{"formula": "ZrPt2S6", "sg": "C2/m", "xc": "rVV10", "lowest optical-branch frequency at the BZ center (negative for an imaginary mode) [cm⁻¹]": -50.39}
{"formula": "sodium manganese plutonium selenide Na3MnPu2Se6", "sg": "C2/m, No. 12", "xc": "r2SCAN+rVV10", "Js [T]": 0.55, "Fermi-level spin polarization [%]": 100}